{"compound": "hexagonal InBNP", "space_group": "P6̄m2", "method": "r2SCAN+rVV10", "unit cell volume [Å³]": 69.42, "number of formula units Z": 1}
{"compound": "rhombohedral Zr₃S₂SeTe₃", "space_group": "R3", "method": "rev-vdW-DF2", "volume of the unit cell (hexagonal axes) [Å³]": 722.9, "number of atoms in the cell": 27}
{"compound": "AgNbSe2", "space_group": "P63/mmc", "method": "r2SCAN meta-GGA", "unit cell volume [Å³]": 159.9, "number of formula units Z": 2, "volume per atom [Å³]": 19.99}
{"compound": "ZrSnS4", "space_group": "P-3m1", "method": "DFT-LDA", "cell volume (Z = 1) [Å³]": 127.6}
{"compound": "rhombohedral Ba₃La₄O₉", "space_group": "R3̄", "method": "r2SCAN+rVV10", "volume of the unit cell (hexagonal axes) [Å³]": 945.4, "number of atoms in the cell": 48}
{"compound": "rhombohedral chromium(III) fluoride (CrF₃)", "space_group": "R3̄c", "method": "r2SCAN+rVV10", "unit cell volume (hexagonal axes, Z = 6) [Å³]": 270.7}
{"compound": "tetragonal titanium tritelluride (TiTe₃)", "space_group": "P4/mmm", "method": "revTPSS", "unit cell volume (Z = 1) [Å³]": 111.7}
{"compound": "TlVBr6", "space_group": "F-43m", "method": "rSCAN", "cell volume V [Å³]": 1061, "number of formula units Z": 4}
{"compound": "rhombohedral CaScAu₄Zn₂", "space_group": "R3̄m", "method": "r2SCAN meta-GGA", "unit cell volume (hexagonal axes) [Å³]": 456.2, "number of formula units Z": 3}
{"compound": "monoclinic PdCu₄Al₄Sn", "space_group": "Cm", "method": "DFT (PBEsol)", "unit cell volume (Z = 2) [Å³]": 296.4}
{"compound": "ScZn3", "space_group": "P63/mmc", "method": "r2SCAN+rVV10", "cell volume V [Å³]": 126.9, "number of atoms in the cell": 8}
{"compound": "monoclinic CeY₂In₃Te₆", "space_group": "C2/m", "method": "r2SCAN+rVV10", "cell volume V [Å³]": 818.4, "number of atoms in the cell": 24, "volume per atom [Å³]": 34.10}